Computed values

| compound | symmetry | method | plasma frequency [eV] | rms Fermi velocity [×10⁵ m/s] | resistivity times mean free path [×10⁻¹⁶ Ω m²] | lowest plasma frequency [eV] | highest plasma frequency [eV] | resistivity times mean free path along best axis [×10⁻¹⁶ Ω m²] |
|---|---|---|---|---|---|---|---|---|
| W₄V₉ | R-3m | r²SCAN | 2.61 | 2.47 | 20.4 | 2.59 | 2.65 | 20.1 |
| AuNi₃Si₆ | R-3m | r²SCAN | 5.26 | 9.89 | 17.8 | 2.77 | 6.14 | 13.1 |
| PtMn₃ | Pmmn | r²SCAN | 3.04 | 4.14 | 23.2 | 1.94 | 4.48 | 10.7 |
| Ag4Se | I4/m | r²SCAN | 3.30 | 7.92 | 36.7 | 2.70 | 3.56 | 31.4 |
| CoCrTe4 | P2/m | r²SCAN+rVV10 | 3.19 | 4.33 | 22.7 | 2.05 | 4.10 | 13.9 |
| GaIrRuTa | I-4m2 | r²SCAN | 4.90 | 7.39 | 15.3 | 1.99 | 8.00 | 5.77 |
| PtCaAs₂ | P2/m | r²SCAN | 2.61 | 7.55 | 56.3 | 1.90 | 3.10 | 41.2 |
| VTiB₂ | Amm2 | r²SCAN | 4.50 | 3.98 | 10.2 | 3.60 | 5.90 | 6.18 |
| BaLaNi2Ge4 | Amm2 | r²SCAN | 4.16 | 5.37 | 15.8 | 2.86 | 4.97 | 10.9 |
| Ir₄RuNi | Pmmm | r²SCAN | 5.78 | 4.18 | 6.71 | 5.24 | 6.29 | 6.02 |
| CoMn₅Ti₆ | Immm | r²SCAN | 4.04 | 3.49 | 11.5 | 3.89 | 4.29 | 10.0 |
| Sc2HfPd3Ge3 | Amm2 | r²SCAN | 3.02 | 3.24 | 19.5 | 2.16 | 4.04 | 12.1 |